We ran r2SCAN on Cd3BeS4 [P-43m, #215] (remark: without LO-TO splitting) and found that its highest zone-center phonon frequency is 454 cm-1.

We ran r2SCAN on Sc4C3 [I-43d, #220] (remark: without LO-TO splitting) and found that its highest zone-center phonon frequency is 604 cm-1.

We ran PBEsol on In5Ga2Sb7 [R3m, #160] (remark: without LO-TO splitting) and found that its highest zone-center phonon frequency is 201 cm-1.

When Pb2CdI6 [P-31m, #162] (-2.25% (0001) biaxial strain, out-of-plane dimension fixed) is calculated with PET-OMAD-S+D3(BJ) (machine-learned potential) (remark: without LO-TO splitting), the highest zone-center phonon frequency is 132 cm-1.

We ran PET-OMat-S (machine-learned potential) on SrPdAu4 [P-6m2] (remark: without LO-TO splitting) and found that its highest zone-center phonon frequency is 176 cm-1.

When FeGa2S4 [P-42m, #111] is calculated with r2SCAN (remark: not the ground state; without LO-TO splitting), the highest zone-center phonon frequency is 350 cm-1.

When Pd4LiAg2 [Immm, #71] is calculated with SevenNet-0 (machine-learned potential) (remark: without LO-TO splitting), the highest zone-center phonon frequency is 319 cm-1.

When Sc6NiGa5 [Cmmm, #65] is calculated with PET-OMat-S (machine-learned potential) (remark: without LO-TO splitting), the highest zone-center phonon frequency is 264 cm-1.

We ran PET-MAD-S 1.6 (machine-learned potential) on Mg4CdZnS6 [P2/m, #10] (remark: without LO-TO splitting) and found that its highest zone-center phonon frequency is 384 cm-1.

We ran r2SCAN on CaTa2O6 [Pnma, #62] (remark: without LO-TO splitting) and found that its highest zone-center phonon frequency is 906 cm-1.

We ran PBEsol on CoFeSb [P4/nmm] (remark: without LO-TO splitting) and found that its highest zone-center phonon frequency is 252 cm-1.

We ran r2SCAN+D4 on KGaPH [P3m1, #156] (remark: without LO-TO splitting) and found that its highest zone-center phonon frequency is 1629 cm-1.

We ran r2SCAN+rVV10 on Ca(ClO2)2 [Ccce, #68] (remark: without LO-TO splitting) and found that its highest zone-center phonon frequency is 854 cm-1.

When Na2GeSeTe [P2_1/m, #11] is calculated with SevenNet-0 (machine-learned potential) (remark: without LO-TO splitting), the highest zone-center phonon frequency is 240 cm-1.

We ran r2SCAN on Li2Au2SnPbO4 [C2, #5] (remark: without LO-TO splitting) and found that its highest zone-center phonon frequency is 626 cm-1.

We ran r2SCAN on Sc2InAlN4 [Pm, #6] (under uniaxial strain of +2% in the [010] direction) (remark: without LO-TO splitting) and found that its highest zone-center phonon frequency is 672 cm-1.